First-principles data

Calculations on CB electrons in Ta3O6N (space group Cm, No. 8) with r2SCAN+SOC yield a thermopower at 900 K for a doping level of 1e+18 cm⁻³ of -632 μV/K, a thermopower at 900 K for a doping level of 1e+19 cm⁻³ of -433 μV/K, a thermopower at 900 K for a doping level of 1e+20 cm⁻³ of -237 μV/K and a thermopower at 900 K for a doping level of 1e+21 cm⁻³ of -61 μV/K.
Calculations on AcCuSeO6 (space group P312, No. 149) (keeping the AcCuTeO6 lattice) with SevenNet-l3i5+D3(BJ) (machine-learned potential) yield a lowest Γ-point phonon frequency excluding acoustic modes (imaginary reported as negative) of 88.51 1/cm.
Calculations on AlPd2Ga (space group Cmcm, No. 63) (keeping the MgPd2Ga lattice) with DFT-PBEsol yield a dimensionless electron–phonon coupling λel-ph of 0.842 and an electronic mean free path at room temperature of 4.562 nm.
With DFT (r2SCAN), we obtain for Ca4As2S (space group I-42d, No. 122) (calculated at 300 K) a median phonon MFP for thermal transport of 7.7 nm, a median group velocity vg of the heat carriers of 2.4 km s⁻¹ and a median phonon scattering time for heat-carrying modes of 3.1 ps.